DFT results

| Crystal | Space group | Theory | Minimum cadmium–chlorine bond distance d<sub>min</sub> [angstrom] | Minimum thallium–chlorine bond distance d<sub>min</sub> [angstrom] |
|---|---|---|---|---|
| TlCdCl<sub>3</sub> (thallium cadmium chloride) | Pnma, No. 62 | r2SCAN+rVV10 | 2.54 | 3.21 |